| Compound | Space group | Case | Theory | Remark | Result |
|---|---|---|---|---|---|
| Mg2ZnAl2 | No. 127 | - | DFT (r2SCAN) | - | unscreened Drude plasma energy 6.32 eV; lowest unscreened intraband plasma energy over electric-field directions 5.84 eV; lowest volume plasmon energy E_p 12.92 eV; −ε_1/ε_2 at 633 nm 0.78; solar absorptance of an opaque sample 24 %; luminous transmittance of a 10 nm thick film 11 % |
| amorphous Hf81Al19 oxide | - | - | r2SCAN with HSE06's shift | a learned potential made the glass | calculated Tauc-plot optical bandgap 5.470 eV; index of refraction at 633 nm 2.049 |
| (010) iron(II) molybdate surface | No. 13 | terminated by 2 O, with Mo beneath, from the bulk band edges | r2SCAN+U | - | surface ionization energy 6.83 eV |
| alpha-strontium phosphate | - | V_O, Wyckoff site 18h, x = 0.16, y = 0.84, z = 0.57 | r2SCAN with HSE06 band edges | further charges may be stable | ε(2+/0) − E_v 3.12 eV; E_c − ε(2+/0) 4.32 eV |